crystal & symmetry & method & result \\
\hline
Sr2(PO4)F & I-42d & r2SCAN & cell volume V (Z = 4) 470.4 Å³ \\
AgTaSe3 & Cmcm & r2SCAN+rVV10 & conventional cell volume 420.2 Å³; number of formula units Z 4 \\